Computed values

Cu5Ga4 [P-1, no. 2]
functional: r2SCAN
nearest-neighbour Cu–Ga distance: 2.53 Å

barium neodymium niobate [C2/m, no. 12]
functional: r2SCAN
nearest-neighbour Nb–O distance: 2.00 Å
nearest-neighbour Nd–O distance: 2.35 Å
nearest-neighbour Ba–O distance: 2.70 Å